Mn3Br7Cl (P3m1) by r2SCAN+U+rVV10 → energy above the convex hull 71 meV atom⁻¹, total density of states (TDOS) at EF 0.63 per eV per atom, Sommerfeld constant without mass enhancement 16.3 mJ/(mol K²), calculated density 4.33 g cm⁻³
melt-quenched amorphous Zr0.42Hf0.32Si0.26O2 by r2SCAN+rVV10 (remark: a learned potential made the glass) → vibrational entropy at room temperature 2.19 k_B per atom, zero-point vibrational energy 77.1 meV atom⁻¹